SrB12H12 (space group P31c, No. 159); r2SCAN shifted to the HSE06 gap; refractive index at long wavelengths: 1.80; electronic permittivity: 3.24; refractive index at 589 nm: 1.83; birefringence at long wavelengths: 0.002; birefringence at 589 nm: 0.002; Abbe number: 40
TiWS4 (space group P63/mmc); r2SCAN+rVV10; volume: 18.8 Å³ per atom
Au2PdZr (space group Pmmn, No. 59); r²SCAN; density: 14.04 g/cm³; energy above competing phases: -17 meV/atom; cohesive energy: 4.82 eV/atom; states at Fermi level: 0.43 per eV per atom
Fe9YLa2 (space group R-3m, No. 166); r²SCAN; electrons per atom (filled shells, Fe 3d): 6.7; band centre from the Fermi level (filled shells, Fe 3d): -2.53 eV
Ru2MoB4 (space group Immm, No. 71); LDA; computed band gap: 0.00 eV
GaCuZr (space group F-43m, No. 216); r²SCAN; volume: 17.6 Å³ per atom
CaIn2P2 (space group P63/mmc); r2SCAN+rVV10; shear modulus: 40 GPa; Young's modulus: 99 GPa
IrRuFeGe (space group F-43m, No. 216); r²SCAN; states at the Fermi level: 0.54 per eV per atom